With DFT (r2SCAN), we obtain for Gd2HgPb3 [Cmmm] an occupation n_5d per Gd atom of 2.3, a band center ε_5d − E_F of occupied Gd states of -2.09 eV, an occupation n_4f per Gd atom of 7.0, a band center ε_4f − E_F of occupied Gd states of -5.81 eV, an occupation n_5d per Hg atom of 9.9 and a band center ε_5d − E_F of occupied Hg states of -7.49 eV.